First-principles data

Q: What does r2SCAN+rVV10 with HSE06 band edges give for InAs(110)/CuGaTe2(110) (remark: this method missed its lab check)?
A: The conduction band offset of the film with respect to the substrate is -1.09 eV.

Q: What does r2SCAN+rVV10 give for CuGaS2(110)/GaP(110) (remark: this method missed its lab check)?
A: The conduction band offset of the film with respect to the substrate is -0.26 eV.